{"formula": "Zn4SeTe2S", "sg": "Cm", "xc": "HSE06", "cell volume V (16 atoms) [Å³]": 401.9}
{"formula": "C13H12BrN3O4", "sg": "Cc", "xc": "r2SCAN+rVV10", "volume of the unit cell [Å³]": 1342, "number of atoms in the cell": 132, "volume per atom [Å³]": 10.17}
{"formula": "Mg3Zn2Se2Te3", "sg": "R3m", "xc": "PBEsol", "volume of the conventional unit cell (hexagonal axes, 30 atoms) [Å³]": 852.2}
{"formula": "Bi4CdTe7", "sg": "P-3m1", "xc": "HSE06+D3", "cell volume (Z = 1) [Å³]": 376.9}
{"formula": "L10 iron platinum", "xc": "r²SCAN", "unit cell volume (Z = 1) [Å³]": 27.83}
{"formula": "AgCu15InB15S32", "sg": "P-4", "xc": "B3LYP", "unit cell volume [Å³]": 983.7, "number of atoms in the cell": 64}
{"formula": "KCdVCl6", "sg": "Cc", "xc": "r2SCAN+U+rVV10", "cell volume V [Å³]": 977.4, "number of formula units Z": 4}
{"formula": "PbHgTe2", "sg": "P3m1", "xc": "LDA", "unit-cell volume [Å³]": 153.8, "number of formula units Z": 1, "volume per atom [Å³]": 38.45}
{"formula": "CaGeO3 (calcium metagermanate)", "sg": "Cmcm", "xc": "rigid-ion Morse (force field)", "unit cell volume [Å³]": 210.8, "number of formula units Z": 4, "volume per atom [Å³]": 10.54}
{"formula": "Ra2BaLaPd4", "sg": "Pm", "xc": "r²SCAN", "volume of the conventional unit cell (Z = 1) [Å³]": 243.0}
{"formula": "LaZrCo2Ge2", "sg": "P-3m1", "xc": "SevenNet-0 (machine-learned potential)", "unit cell volume [Å³]": 110.3, "number of atoms in the cell": 6}
{"formula": "tetragonal CaTiO3", "sg": "I4/mcm", "xc": "HSE06", "cell volume [Å³]": 222.9, "number of formula units Z": 4}
{"formula": "Sc3Zn2Al", "sg": "P-3m1", "xc": "HSE06", "unit cell volume (Z = 1) [Å³]": 114.3, "volume per atom [Å³]": 19.05}
{"formula": "C28H22O2S4", "sg": "P21/c", "xc": "LDA", "unit cell volume [Å³]": 1108, "number of atoms in the cell": 112}
{"formula": "LuCu4In", "sg": "F-43m", "xc": "HSE06", "unit cell volume (24 atoms) [Å³]": 371.4}
{"formula": "NbSnTeS2Se", "sg": "Cm", "xc": "r2SCAN+D3(BJ)", "conventional cell volume [Å³]": 620.9, "number of atoms in the cell": 24}
{"formula": "Bi3TiNbO9 (bismuth titanate niobate)", "sg": "P2_1", "xc": "r²SCAN", "volume of the conventional unit cell (28 atoms) [Å³]": 373.5, "volume per atom [Å³]": 13.34}
{"formula": "SrSn2Cl6", "sg": "P212121", "xc": "r2SCAN+rVV10", "volume of the unit cell (36 atoms) [Å³]": 925.6, "volume per atom [Å³]": 25.71}
{"formula": "InMoO3", "sg": "P2_1/c", "xc": "r²SCAN", "conventional cell volume (Z = 16) [Å³]": 1094}
{"formula": "La2InGe3Al4", "sg": "Amm2", "xc": "HSE06", "cell volume V [Å³]": 429.1, "number of atoms in the cell": 20}
{"formula": "PbHfS3", "sg": "Pnma", "xc": "PBE", "volume of the unit cell (20 atoms) [Å³]": 499.9}
{"formula": "CrNi5", "sg": "P-62m", "xc": "MEAM (force field)", "unit cell volume (Z = 1) [Å³]": 66.38}
{"formula": "IrSCl", "sg": "P3m1", "xc": "vdW-DF-C09", "volume of the conventional unit cell (Z = 1) [Å³]": 56.14, "volume per atom [Å³]": 18.71}
{"formula": "Fe3CrO6", "sg": "R32", "xc": "r2SCAN+U", "unit-cell volume (hexagonal axes, Z = 6) [Å³]": 602.4, "volume per atom [Å³]": 10.04}